Q: What does r²SCAN give for orthorhombic MgHg₂Se₃ (space group #44)?
A: The density is 6.46 g/cm³, the signed distance to the hull of all other phases (positive above) is 17 meV/atom and the E_coh is 2.35 eV/atom.

Task: estimate the r²SCAN result for hexagonal Zr₅GaSn₃ (space group #193).
Answer: density 7.59 g/cm³, signed distance to the hull of all other phases (positive above) -62 meV/atom, E_coh 5.29 eV/atom and density of states at the Fermi level 0.62 per eV per atom

Q: What does r²SCAN give for orthorhombic ReB (space group #63)?
A: The density is 16.29 g/cm³, the E_coh is 6.86 eV/atom and the density of states at the Fermi level is 0.43 per eV per atom.

Q: What does r²SCAN give for amorphous Co₄₄Fe₁₆Ta₁₅P₂₅ (remark: a learned potential made the glass)?
A: The density is 9.66 g/cm³.

Task: estimate the r2SCAN+rVV10 result for orthorhombic Bi₁₄O₁₄(TeO₃)₄TeSe₂ (space group #42).
Answer: density 8.56 g/cm³, signed distance to the hull of all other phases (positive above) 8 meV/atom and E_coh 3.96 eV/atom

As measured, YTaO4 (phase not stated) has a density of 7.5 g/cm³ (Nb-activated phosphor).
Q: What does r²SCAN give for orthorhombic YTaO₄ (space group #36)?
A: The density is 7.025 g/cm³, the mean nearest-neighbour (NN) spacing is 1.999 Å, the length of lattice vector a is 3.853 Å, the b lattice parameter is 15.13 Å, the c-axis lattice parameter is 5.414 Å and the mean Y-site bond distance (CN = 6) is 2.364 Å.

Q: What does r²SCAN give for C15 CaNi₂?
A: The density is 5.80 g/cm³, the signed distance to the hull of all other phases (positive above) is -4 meV/atom, the E_coh is 3.92 eV/atom and the density of states at the Fermi level is 0.74 per eV per atom.

Q: What does r2SCAN+U give for monoclinic Mn₃SiO₈ (space group #12)?
A: The density is 5.00 g/cm³ and the signed distance to the hull of all other phases (positive above) is 43 meV/atom.

Task: estimate the r2SCAN+rVV10 result for trigonal YBiSnO₆ (space group #150).
Answer: density 7.07 g/cm³, signed distance to the hull of all other phases (positive above) 50 meV/atom and E_coh 5.18 eV/atom

Task: estimate the r2SCAN+rVV10 result for triclinic Bi₂AlO₅ (space group #1).
Answer: density 8.36 g/cm³, signed distance to the hull of all other phases (positive above) 43 meV/atom and E_coh 4.77 eV/atom

Q: What does r²SCAN give for rhombohedral ScVO₃ (space group #148)?
A: The density is 4.40 g/cm³, the signed distance to the hull of all other phases (positive above) is 57 meV/atom and the E_coh is 6.63 eV/atom.

Q: What does r²SCAN give for monoclinic Hf₃ZrN (space group #8)?
A: The density is 11.31 g/cm³, the signed distance to the hull of all other phases (positive above) is 39 meV/atom, the E_coh is 6.72 eV/atom and the density of states at the Fermi level is 0.30 per eV per atom.

Task: estimate the r²SCAN result for monoclinic Li₅AlSi₂O₈ (space group #5).
Answer: density 2.52 g/cm³, signed distance to the hull of all other phases (positive above) 18 meV/atom and E_coh 5.49 eV/atom

Task: estimate the r2SCAN+D3(BJ) result for triclinic Sn₃SiS₄Te₄ (space group #1).
Answer: density 4.380 g/cm³, mean nearest-neighbour (NN) spacing 2.423 Å, c-axis lattice parameter 8.051 Å, mean bond length at the Si site for 2-fold coordination 2.138 Å and mean bond length at the Sn site for 2-fold coordination 2.441 Å

Q: What does r2SCAN+rVV10 give for amorphous 55.3ZrO₂·17.6Ta₂O₅·18.9MgO·8.2Y₂O₃ (remark: a learned potential made the glass)?
A: The density is 6.051 g/cm³, the modulus of elasticity is 114.701 GPa, the ⟨CN_cation⟩ is 6.054, the average distance between bonded atoms is 2.098 Å and the formation energy is -3.416 eV/atom.

Task: estimate the PBEsol result for ullmannite-type PdSbS.
Answer: density 7.39 g/cm³, signed distance to the hull of all other phases (positive above) -58 meV/atom and density of states at the Fermi level 0.40 per eV per atom

Task: estimate the HSE06 result for tetragonal Zn₂SnSiP₄ (space group #82).
Answer: density 3.990 g/cm³, mean nearest-neighbour (NN) spacing 2.325 Å, length of lattice vector a 5.533 Å, c-axis lattice parameter 10.91 Å and mean bond length at the P site for 4-fold coordination 2.388 Å

Q: What does r2SCAN+U+rVV10 give for Mn2SnSiO6 (space group I-42d)?
A: The density is 5.17 g/cm³ and the signed distance to the hull of all other phases (positive above) is 59 meV/atom.

Task: estimate the r2SCAN+rVV10 result for tetragonal Y₂BiO₂ (space group #139).
Answer: density 6.97 g/cm³, signed distance to the hull of all other phases (positive above) -67 meV/atom, E_coh 6.36 eV/atom and density of states at the Fermi level 0.12 per eV per atom

Experimentally, TlSe (tetragonal, I4/mcm) has a density of 8.2 g/cm³.
Q: What does r2SCAN+rVV10 give for cubic TlSe (space group #225)?
A: The density is 8.85 g/cm³, the signed distance to the hull of all other phases (positive above) is 30 meV/atom, the E_coh is 2.87 eV/atom and the density of states at the Fermi level is 0.54 per eV per atom.

Task: estimate the r²SCAN result for shandite-type Co₃InSnS₂.
Answer: density 7.32 g/cm³, signed distance to the hull of all other phases (positive above) 34 meV/atom and E_coh 4.01 eV/atom

As measured, NiP2 (phase not stated) has a density of 4.7 g/cm³ (synthesised at 65 kbar).
Task: estimate the r²SCAN result for monoclinic NiP₂ (space group #14).
Answer: density 4.783 g/cm³, mean nearest-neighbour (NN) spacing 2.180 Å, length of lattice vector a 6.016 Å, b lattice parameter 4.420 Å, c-axis lattice parameter 7.134 Å and cell angle beta (conventional cell) 118.0 degrees

Q: What does r²SCAN give for hexagonal YPd₂Al₃ (space group #191)?
A: The density is 6.08 g/cm³, the signed distance to the hull of all other phases (positive above) is -36 meV/atom, the E_coh is 4.76 eV/atom and the density of states at the Fermi level is 0.37 per eV per atom.

Q: What does r²SCAN give for amorphous Fe60Co20B20 (remark: a learned potential made the glass)?
A: The density is 7.54 g/cm³.

Task: estimate the r²SCAN result for monoclinic Sn₄Si₃Ge (space group #8).
Answer: density 4.763 g/cm³, mean nearest-neighbour (NN) spacing 2.500 Å, length of lattice vector a 15.87 Å, b lattice parameter 4.253 Å, c-axis lattice parameter 7.364 Å and cell angle beta (conventional cell) 117.6 degrees

Q: What does r2SCAN+rVV10 give for tetragonal Ta₅AlSb₂ (space group #140)?
A: The density is 13.58 g/cm³, the signed distance to the hull of all other phases (positive above) is 45 meV/atom, the E_coh is 6.58 eV/atom and the density of states at the Fermi level is 0.37 per eV per atom.

Q: What does r2SCAN+U give for Ca3Co2O5 (space group C2)?
A: The density is 4.24 g/cm³ and the signed distance to the hull of all other phases (positive above) is 89 meV/atom.

Q: What does r²SCAN give for orthorhombic RuIr₂ (space group #63)?
A: The density is 19.22 g/cm³, the mean nearest-neighbour (NN) spacing is 2.681 Å, the length of lattice vector a is 8.176 Å, the b lattice parameter is 4.721 Å, the c-axis lattice parameter is 4.346 Å and the mean Ir-site bond distance (CN = 12) is 2.705 Å.

Task: estimate the r2SCAN+rVV10 result for amorphous 50.7SnO₂·24.6Ga₂O₃·24.6In₂O₃ (remark: a learned potential made the glass).
Answer: density 6.33 g/cm³

Q: What does r2SCAN+U give for FeGaF5 (space group Immm)?
A: The density is 4.12 g/cm³.

Q: What does r2SCAN+rVV10 give for orthorhombic Sn₂GeI₆ (space group #43)?
A: The density is 5.00 g/cm³ and the E_coh is 2.59 eV/atom.

Q: What does r2SCAN+rVV10 give for orthorhombic CaHg₂Se₂S (space group #36)?
A: The density is 7.02 g/cm³, the signed distance to the hull of all other phases (positive above) is 149 meV/atom and the E_coh is 2.88 eV/atom.